Calculated properties

Q: What does PET-OMat-S (machine-learned potential) give for In3AlN3P (P3m1)?
A: The conventional cell volume is 134.2 Å³, the number of formula units Z is 1 and the volume per atom is 16.77 Å³.

Q: What does MACE-MPA-0 (machine-learned potential) give for Pd₆SbTa (P4/mmm)?
A: The conventional cell volume is 130.1 Å³, the number of formula units Z is 1 and the volume per atom is 16.26 Å³.

Task: estimate the r2SCAN+D3(BJ) result for Pt₂SSeTe₂ (P3m1).
Answer: conventional cell volume 130.0 Å³ and number of formula units Z 1

Task: estimate the DFT-r2SCAN result for AgB (P6₃/mmc).
Answer: conventional cell volume (4 atoms) 51.62 Å³

Task: estimate the r2SCAN+D4 result for Al₈FrLi₃Sb₄Te₈ (P1).
Answer: conventional cell volume (Z = 2) 1473 Å³

Task: estimate the r2SCAN+rVV10 result for Au₂CuTaTe₄ (P4̄2m).
Answer: conventional cell volume (8 atoms) 227.1 Å³ and volume per atom 28.39 Å³

Task: estimate the optB86b-vdW result for AsISe (P2₁/c) (remark: it relaxed far from the starting structure).
Answer: conventional cell volume 346.4 Å³ and number of atoms in the cell 12

Task: estimate the PET-OMAD-S (machine-learned potential) result for NbTi₃ (Pmmn).
Answer: conventional cell volume (8 atoms) 135.0 Å³

Q: What does DFT-r2SCAN give for CuSSb (Pnma)?
A: The conventional cell volume (12 atoms) is 269.6 Å³.

Q: What does r2SCAN+rVV10+SOC give for Al₂In₂N₃Sb (Pmm2)?
A: The conventional cell volume is 140.8 Å³, the number of atoms in the cell is 8 and the volume per atom is 17.60 Å³.

Q: What does Stillinger-Weber (force field) give for Cd5S3Te2 (Imm2)?
A: The conventional cell volume is 563.8 Å³ and the number of atoms in the cell is 20.

Task: estimate the PET-MAD-S 1.6 (machine-learned potential) result for PdPt₂Se₃ (Cmc2₁).
Answer: conventional cell volume (24 atoms) 473.7 Å³

Task: estimate the r2SCAN+rVV10 result for FeLa₂Te₄ (I4/mmm).
Answer: conventional cell volume (140 atoms) 4050 Å³

Q: What does DFT (LDA) give for tetragonal indium monotelluride?
A: The conventional cell volume (16 atoms) is 471.6 Å³.

Task: estimate the BEEF-vdW result for Ti7AlN2 (Fm-3m).
Answer: conventional cell volume 572.8 Å³ and number of formula units Z 4

Task: estimate the MACE-MPA-0 (machine-learned potential) result for Cu₄Ni (P4₂/m).
Answer: conventional cell volume 235.4 Å³ and number of atoms in the cell 20

Q: What does MS1 give for Ba₂O₆ScTa (Amm2)?
A: The conventional cell volume (20 atoms) is 286.9 Å³ and the volume per atom is 14.34 Å³.

Task: estimate the DFT-PBEsol result for ScYN2 (Pmmn).
Answer: conventional cell volume 101.9 Å³ and number of atoms in the cell 8

Q: What does DFT-PBE give for BI₃Mg₃O₃ (P2₁)?
A: The conventional cell volume is 591.6 Å³, the number of formula units Z is 2 and the volume per atom is 29.58 Å³.

Task: estimate the r2SCANh result for MgS (P63mc).
Answer: conventional cell volume (Z = 4) 181.1 Å³

Task: estimate the r2SCAN+D3(BJ) result for AsGa₂In₂Sb₃ (Pm).
Answer: conventional cell volume (8 atoms) 239.1 Å³

Task: estimate the DFT-HSE06 result for Cu₃Pd (R3̄m).
Answer: conventional cell volume (hexagonal axes) 153.6 Å³ and number of formula units Z 3

Q: What does r2SCAN+rVV10 give for C₁₁H₁₁BrN₂O₂ (P2₁)?
A: The conventional cell volume is 548.6 Å³, the number of formula units Z is 2 and the volume per atom is 10.16 Å³.

Task: estimate the rev-vdW-DF2 result for Au2ZnGeTe4 (I-42m).
Answer: conventional cell volume (Z = 2) 501.6 Å³

Task: estimate the GFN1-xTB (tight binding) result for Ag₂BrI (P4/nmm).
Answer: conventional cell volume (8 atoms) 217.0 Å³

Task: estimate the DFT-PBEsol result for Bi2InSe4Cl (C2/m).
Answer: conventional cell volume 407.5 Å³ and number of atoms in the cell 16

Q: What does DFT-PBEsol give for copper scandium oxide (R3̄m)?
A: The conventional cell volume (hexagonal axes) is 126.4 Å³, the number of formula units Z is 3 and the volume per atom is 10.54 Å³.

Task: estimate the r2SCAN+rVV10 result for Cl₉Cs₃Lu₂ (R3m).
Answer: conventional cell volume (hexagonal axes, Z = 3) 1298 Å³

Q: What does DFT-PBE give for N₃NbTi₂ (I4/mmm)?
A: The conventional cell volume is 120.4 Å³, the number of formula units Z is 2 and the volume per atom is 10.03 Å³.

Q: What does SevenNet-l3i5+D3(BJ) (machine-learned potential) give for GaSSeTl (P6̄m2) (remark: doubtful: it relaxed to a cell whose proportions differ from the given one's by over 8%)?
A: The conventional cell volume is 229.9 Å³ and the number of atoms in the cell is 8.

Q: What does AM05 give for Al₂CuZr (P4/mmm)?
A: The conventional cell volume is 63.86 Å³, the number of atoms in the cell is 4 and the volume per atom is 15.97 Å³.

Q: What does r2SCAN0 give for Be₃₁FeO₃₂ (Fmm2)?
A: The conventional cell volume is 1830 Å³ and the number of atoms in the cell is 256.